compound & space group & method & remark & result \\
\hline
BaErCuSe3 & Cmcm, no. 63 & derived from DFT (r2SCAN) & 4f levels left out & band gap of the r2SCAN starting point for G0W0 1.25 eV \\
Y2O2Te (yttrium oxytelluride) & I4/mmm, no. 139 & r2SCAN meta-GGA & - & energy above the ground-state hull 0.0 meV per atom; E_coh 6.49 eV per atom; crystallographic density Dx 5.84 g/cm^3; ΔEf with SOC -3.252 eV per atom \\
AgPtBr2F4 & C2/m, no. 12 & r2SCAN meta-GGA & - & number of 4d electrons per silver atom in filled states 9.8; centre of gravity of the occupied Ag 4d states with respect to the Fermi energy -1.63 eV; number of 5d electrons per platinum atom in filled states 7.6; centre of gravity of the occupied Pt 5d states with respect to the Fermi energy -3.95 eV; number of 4p electrons per bromine atom in filled states 5.0; centre of gravity of the occupied Br 4p states with respect to the Fermi energy -2.88 eV \\
Rb6AuH2Cl3 & C2/m, no. 12 & r2SCAN+rVV10 & - & mean Bader charge on rubidium atoms 0.82 e; mean Bader charge on gold atoms -0.78 e; mean Bader charge on hydrogen atoms -0.78 e; mean Bader charge on chlorine atoms -0.85 e \\